DFT results

Calculations on Pb2UO2(TeO3)3 in P2_1/c, monoclinic with r²SCAN yield an electrons per atom (filled shells, U 5f) of 2.5, a band centre from the valence band top (filled shells, U 5f) of -2.18 eV, an electrons per atom (filled shells, Te 5s) of 1.4, a band centre from the valence band top (filled shells, Te 5s) of -7.92 eV, an electrons per atom (filled shells, Te 5p) of 1.9 and a band centre from the valence band top (filled shells, Te 5p) of -3.94 eV.
With r²SCAN, we obtain for Ba2CuZnO2Se2 in P3m1, trigonal an electrons per atom (filled shells, O 2p) of 5.4, a band centre from the Fermi level (filled shells, O 2p) of -2.06 eV, an electrons per atom (filled shells, Se 4p) of 5.1 and a band centre from the Fermi level (filled shells, Se 4p) of -2.34 eV.
Calculations on SrMnNb2N4 in Cmcm, orthorhombic with r²SCAN yield an electrons per atom (filled shells, Mn 3d) of 5.4, a band centre from the Fermi level (filled shells, Mn 3d) of -3.13 eV, an electrons per atom (filled shells, Nb 4d) of 3.3, a band centre from the Fermi level (filled shells, Nb 4d) of -4.24 eV, an electrons per atom (filled shells, N 2p) of 4.2 and a band centre from the Fermi level (filled shells, N 2p) of -4.85 eV.
With r²SCAN, we obtain for ordered Sc2RhIn0.5Ga0.5 in R-3m, rhombohedral an electrons per atom (filled shells, In 5p) of 2.7, a band centre from the Fermi level (filled shells, In 5p) of -2.56 eV, an electrons per atom (filled shells, Ga 4s) of 1.3, a band centre from the Fermi level (filled shells, Ga 4s) of -6.80 eV, an electrons per atom (filled shells, Ga 4p) of 2.7 and a band centre from the Fermi level (filled shells, Ga 4p) of -2.54 eV.
With r²SCAN+rVV10, we obtain for PdCr(NH3)4O4 in I4_1/amd, tetragonal an electrons per atom (filled shells, Pd 4d) of 8.7, a band centre from the valence band top (filled shells, Pd 4d) of -1.00 eV, an electrons per atom (filled shells, Cr 3d) of 3.9, a band centre from the valence band top (filled shells, Cr 3d) of -3.85 eV, an electrons per atom (filled shells, O 2p) of 4.7 and a band centre from the valence band top (filled shells, O 2p) of -2.35 eV.
Calculations on Mg2RhPt5 in Pbam, orthorhombic with r²SCAN yield an electrons per atom (filled shells, Rh 4d) of 8.4, a band centre from the Fermi level (filled shells, Rh 4d) of -2.35 eV, an electrons per atom (filled shells, Pt 5d) of 9.1 and a band centre from the Fermi level (filled shells, Pt 5d) of -3.42 eV.
Calculations on La2Cu3GaSn4 in P-4m2, tetragonal with r²SCAN yield an electrons per atom (filled shells, La 5d) of 2.2, a band centre from the Fermi level (filled shells, La 5d) of -2.61 eV, an electrons per atom (filled shells, La 4f) of 0.2, a band centre from the Fermi level (filled shells, La 4f) of -1.56 eV, an electrons per atom (filled shells, Cu 3d) of 9.7 and a band centre from the Fermi level (filled shells, Cu 3d) of -3.49 eV.
With r²SCAN, we obtain for Ti5Rh6Sn in Immm, orthorhombic an electrons per atom (filled shells, Sn 5p) of 2.9 and a band centre from the Fermi level (filled shells, Sn 5p) of -4.21 eV.
Calculations on C12H17IO3 in P2_1, monoclinic with r²SCAN+rVV10 yield an electrons per atom (filled shells, I 5p) of 5.1 and a band centre from the valence band top (filled shells, I 5p) of -0.81 eV.
Calculations on C6H3N5 in P21/c with r²SCAN+rVV10 yield an electrons per atom (filled shells, C 2p) of 2.7, a band centre from the valence band top (filled shells, C 2p) of -4.95 eV, an electrons per atom (filled shells, H 1s) of 0.7, a band centre from the valence band top (filled shells, H 1s) of -5.67 eV, an electrons per atom (filled shells, N 2p) of 3.2 and a band centre from the valence band top (filled shells, N 2p) of -3.82 eV.
With r²SCAN, we obtain for Zr4Ni2In5 in P2/m, monoclinic an electrons per atom (filled shells, Zr 4d) of 3.1, a band centre from the Fermi level (filled shells, Zr 4d) of -2.19 eV, an electrons per atom (filled shells, Ni 3d) of 8.8, a band centre from the Fermi level (filled shells, Ni 3d) of -2.58 eV, an electrons per atom (filled shells, In 5s) of 1.1 and a band centre from the Fermi level (filled shells, In 5s) of -6.03 eV.
Calculations on CeAcSbO2 in I4mm with r²SCAN yield an electrons per atom (filled shells, Ac 5f) of 0.4, a band centre from the Fermi level (filled shells, Ac 5f) of -3.46 eV, an electrons per atom (filled shells, Sb 5s) of 1.6, a band centre from the Fermi level (filled shells, Sb 5s) of -8.61 eV, an electrons per atom (filled shells, Sb 5p) of 3.6 and a band centre from the Fermi level (filled shells, Sb 5p) of -1.60 eV.
With r²SCAN+U, we obtain for Na2Li2NpO4 in C2/m, monoclinic an electrons per atom (filled shells, Np 6d) of 1.6, a band centre from the valence band top (filled shells, Np 6d) of -3.90 eV, an electrons per atom (filled shells, Np 5f) of 3.8, a band centre from the valence band top (filled shells, Np 5f) of -0.88 eV, an electrons per atom (filled shells, O 2p) of 5.0 and a band centre from the valence band top (filled shells, O 2p) of -3.02 eV.
Calculations on Ba6As2PO in P2_1/c, monoclinic with r²SCAN+rVV10 yield an electrons per atom (filled shells, Ba 5p) of 5.9, a band centre from the Fermi level (filled shells, Ba 5p) of -14.28 eV, an electrons per atom (filled shells, As 4s) of 1.8, a band centre from the Fermi level (filled shells, As 4s) of -10.07 eV, an electrons per atom (filled shells, As 4p) of 4.8 and a band centre from the Fermi level (filled shells, As 4p) of -2.13 eV.
With r²SCAN, we obtain for Ti2AlGe3 in Amm2, orthorhombic an electrons per atom (filled shells, Ti 3d) of 3.1, a band centre from the Fermi level (filled shells, Ti 3d) of -1.87 eV, an electrons per atom (filled shells, Al 3p) of 2.1, a band centre from the Fermi level (filled shells, Al 3p) of -4.53 eV, an electrons per atom (filled shells, Ge 4s) of 1.4 and a band centre from the Fermi level (filled shells, Ge 4s) of -8.85 eV.
With r²SCAN+rVV10, we obtain for CsTl4Cl5 in Immm an electrons per atom (filled shells, Cs 5p) of 6.0, a band centre from the valence band top (filled shells, Cs 5p) of -7.12 eV, an electrons per atom (filled shells, Tl 6s) of 1.9, a band centre from the valence band top (filled shells, Tl 6s) of -3.50 eV, an electrons per atom (filled shells, Tl 6p) of 0.7 and an electrons per atom (filled shells, Cl 3p) of 5.5.
With r²SCAN+rVV10, we obtain for Na2U3Po6 in C2/m, monoclinic an electrons per atom (filled shells, U 6d) of 2.2, a band centre from the Fermi level (filled shells, U 6d) of -3.01 eV, an electrons per atom (filled shells, U 5f) of 3.0, a band centre from the Fermi level (filled shells, U 5f) of -0.67 eV, an electrons per atom (filled shells, Po 6p) of 4.5 and a band centre from the Fermi level (filled shells, Po 6p) of -2.36 eV.
Calculations on La2Pd5 in Cccm, orthorhombic with r²SCAN yield an electrons per atom (filled shells, La 5d) of 2.0, a band centre from the Fermi level (filled shells, La 5d) of -2.82 eV, an electrons per atom (filled shells, La 4f) of 0.2, a band centre from the Fermi level (filled shells, La 4f) of -2.59 eV, an electrons per atom (filled shells, Pd 4d) of 9.3 and a band centre from the Fermi level (filled shells, Pd 4d) of -3.03 eV.
Calculations on U2Ni3CuSi4 in P-4m2, tetragonal with r²SCAN yield an electrons per atom (filled shells, Cu 3d) of 9.6, a band centre from the Fermi level (filled shells, Cu 3d) of -3.92 eV, an electrons per atom (filled shells, Si 3p) of 2.9 and a band centre from the Fermi level (filled shells, Si 3p) of -3.57 eV.
Calculations on Y6InP2Se3 in C2/m, monoclinic with r²SCAN yield an electrons per atom (filled shells, Y 4d) of 2.0, an electrons per atom (filled shells, In 5s) of 1.2, a band centre from the Fermi level (filled shells, In 5s) of -5.58 eV, an electrons per atom (filled shells, In 5p) of 2.5, a band centre from the Fermi level (filled shells, In 5p) of -1.23 eV and an electrons per atom (filled shells, P 3p) of 4.0.
With r²SCAN, we obtain for Sc5MgGa3 in P6_3/mcm, hexagonal an electrons per atom (filled shells, Sc 3d) of 1.9, a band centre from the Fermi level (filled shells, Sc 3d) of -1.46 eV, an electrons per atom (filled shells, Ga 4s) of 1.3, a band centre from the Fermi level (filled shells, Ga 4s) of -6.49 eV, an electrons per atom (filled shells, Ga 4p) of 2.9 and a band centre from the Fermi level (filled shells, Ga 4p) of -2.01 eV.
Calculations on Zr3Rh2PdZn2Al in Amm2 with r²SCAN yield an electrons per atom (filled shells, Zn 3d) of 9.9, a band centre from the Fermi level (filled shells, Zn 3d) of -7.25 eV, an electrons per atom (filled shells, Al 3p) of 2.3 and a band centre from the Fermi level (filled shells, Al 3p) of -3.01 eV.
With r²SCAN, we obtain for Ba2RhAuGa in P4/nmm, tetragonal an electrons per atom (filled shells, Ga 4s) of 1.4, a band centre from the Fermi level (filled shells, Ga 4s) of -6.34 eV, an electrons per atom (filled shells, Ga 4p) of 2.4 and a band centre from the Fermi level (filled shells, Ga 4p) of -2.27 eV.
With r²SCAN+U, we obtain for CsNpO2(CO3) in P6_3/mmc, hexagonal an electrons per atom (filled shells, Cs 5p) of 5.9, a band centre from the valence band top (filled shells, Cs 5p) of -7.26 eV, an electrons per atom (filled shells, Np 6d) of 1.5, a band centre from the valence band top (filled shells, Np 6d) of -4.32 eV, an electrons per atom (filled shells, Np 5f) of 3.9 and a band centre from the valence band top (filled shells, Np 5f) of -1.25 eV.